Computed values

1. orthorhombic O3W [No. 57], missing O atom, crystallographic site 4d, (x, y, z) = (0.5, 0.74, 0.25): HSE06 hybrid DFT (remark: further charges may be stable; The perfect crystal gains by a distortion that a defect or a carrier set off in another calculation, so it is probably unstable at 0 K, and these numbers are for the undistorted form) E(2+/+) - E_VBM 2.80 eV, E_CBM - E(2+/+) 0.02 eV, E(+/0) - E_VBM 2.82 eV, E_CBM - E(+/0) 0.00 eV
2. trigonal AsH2O6PZr [No. 143]: DFT-LDA orientationally averaged electronic relative permittivity εr,∞ 3.503, orientationally averaged refractive index in the long-wavelength limit 1.872, optical birefringence (extraordinary minus ordinary) -0.114
3. tetragonal PrSF(001) on a cubic BaSnO3(100) substrate, fit 3: r2SCAN+rVV10 work of separation W_sep 0.998 J/m2, shortest film–substrate distance 2.22 angstrom, interface dipole barrier 1.19 eV
4. tetragonal Al8Re9Si10 [No. 107]: GGA-PBEsol atomic volume 13 Å³ per atom
5. triclinic GeO3Sr [No. 2], C replacing O, 2i site at (0.31, 0.63, 0.67), under the growth conditions most favorable for the defect: r2SCAN with HSE06 band edges (remark: further charges may be stable) defect formation energy at the valence band maximum (q = -2) 10.94 eV
6. AgGaTe2 [I-42d]: HSE06+SOC undoped thermopower S at 600 K with relaxation time inversely proportional to the DOS -875 μV/K, undoped thermopower S at 900 K with relaxation time inversely proportional to the DOS -590 μV/K
7. Ca2Mg2Cu3 [C2/m]: r2SCAN meta-GGA unscreened Drude plasma frequency ħω_p 4.46 eV, unscreened plasma energy (minimum over polarisation directions) 3.60 eV, energy of the lowest plasmon mode 10.29 eV, negative of the ratio of the real to the imaginary part of the permittivity at 633 nm 1.6, solar absorptance αs (opaque) 23 %, VLT (10 nm film) 47 %
8. Bi3Al5O12 [Ia-3d], interstitial Bi: HSE06 hybrid DFT E(3+/+) - E_VBM 2.81 eV, E_CBM - E(3+/+) 1.56 eV, E(+/-) - E_VBM 2.85 eV, E_CBM - E(+/-) 1.51 eV